* MgFe6O8 (space group Fm-3m): PBE+U unit cell volume (60 atoms) 834.0 Å³
* Cs2AuSbI6 (space group P4/mmm): DFT-r2SCAN unit-cell volume (Z = 1) 434.4 Å³